Pm-3m TiIr3(100) on Pnma CuSbS2(001); r²SCAN+rVV10 with HSE06 band edges (remark: this method failed a lab check: a barrier's change between two metals on one substrate); Φ$_{Bn}$ 0.48 eV; Φ$_{Bp}$ 1.16 eV
Pt3AgB [R-3m]; r2SCAN meta-GGA; unscreened Drude ħω_p 5.23 eV; lowest unscreened intraband plasma energy over electric-field directions 5.17 eV; ħω of the lowest plasmon 21.91 eV; plasmonic quality factor −ε$_{1}$/ε$_{2}$ at 633 nm 0.48; absorptance averaged over the solar spectrum in the opaque limit 37 %; daylight transmission at 10 nm thickness 31 %
Sc2Sn [P63/mmc]; r2SCAN meta-GGA; colour parameter L* 76; CIE a* -4; CIELAB yellow-blue coordinate b* 4; CIELAB chroma 6
La$_{2}$Ta$_{3}$O$_{8}$S$_{2}$ [Pnnm], carbon replacing oxygen, at (0.13, 0.55, 0), Wyckoff 4g, synthesis conditions most conducive to this defect; r²SCAN with HSE06 band edges (remark: further charges may be stable); formation energy (E$_{F}$ = E$_{g}$/2) 2.02 eV
Ca4Bi0.467As1.533O [I4/mmm], random alloy; r²SCAN+rVV10; mean nearest-neighbour Ca–Bi distance 3.26 Å; mean nearest-neighbour Ca–As distance 3.16 Å
intermetallic PtPd$_{2}$Ni$_{4}$ [R3m]; MACE-MPA-0 (machine-learned potential); lowest zone-center optical phonon frequency (negative if imaginary) 49.12 cm^-1
In$_{4}$As$_{3}$P [Pmm2], carbon replacing arsenic, 2g site at (0, 0.25, 0.75); r²SCAN+rVV10 with HSE06 band edges; (−/0) charge transition level above the VBM 0.02 eV; (−/0) charge transition level below the CBM 0.62 eV
TlErS$_{2}$(0001) [R$\bar{3}$m] on top of SrTiO$_{3}$(100) [Pm$\bar{3}$m]; r²SCAN+rVV10; work of interfacial separation 0.232 J m⁻²; shortest interfacial contact distance 3.12 Å; interface dipole (ID) 0.290 eV